First-principles data

r2SCAN+U predicts that RbVF3 in P63mc has a crystal density of 3.85 g/cm^3 and a ΔE vs. competing phases of 88 meV per atom.
DFT (r2SCAN) predicts that Ca3Ir2 in P4132 has a crystal density of 7.71 g/cm^3, a cohesive energy of the solid of 4.19 eV per atom and an electronic DOS g(E_F) of 0.77 per eV per atom.
r2SCAN+U+rVV10 gives CoNbBr6 in C2 a crystal density of 4.60 g/cm^3 and a ΔE vs. competing phases of 38 meV per atom.
r2SCAN+U gives SrMnRhO6 in P312 a crystal density of 4.78 g/cm^3.
DFT (r2SCAN) gives Au2Sn in Pnma a crystal density of 13.63 g/cm^3, a ΔE vs. competing phases of 52 meV per atom, a cohesive energy of the solid of 3.40 eV per atom and an electronic DOS g(E_F) of 0.32 per eV per atom.
r2SCAN+rVV10 gives LiSr2CuN2 in C2/m a crystal density of 3.94 g/cm^3, a ΔE vs. competing phases of 62 meV per atom and a cohesive energy of the solid of 3.79 eV per atom.
r2SCAN+rVV10 predicts that Hg3Te2Br2 in I213 has a crystal density of 7.69 g/cm^3, a ΔE vs. competing phases of -57 meV per atom and a cohesive energy of the solid of 1.87 eV per atom. As measured, it has a density of 7.59 g/cm³ (cubic, calculated from X-ray cell).
DFT (r2SCAN) predicts that PrCo2Ga7 in I4/mmm has a crystal density of 7.24 g/cm^3, a ΔE vs. competing phases of 110 meV per atom and an electronic DOS g(E_F) of 0.59 per eV per atom.